Crystal  Space group  Theory  Result
SrHfO3  R-3c  WC  unit cell volume (hexagonal axes) 404.9 Å³; number of atoms in the cell 30
Pt₆TiIn  P4/mmm, #123  DFT-r2SCAN  unit cell volume (8 atoms) 124.8 Å³; volume per atom 15.61 Å³
ZnAl₃  Pm-3m, #221  PET-MAD-S 1.6 (machine-learned potential)  unit cell volume (Z = 1) 63.40 Å³
Cu₃PSe₂S₂  Pmn2₁, #31  DFT-r2SCAN  unit cell volume (16 atoms) 298.4 Å³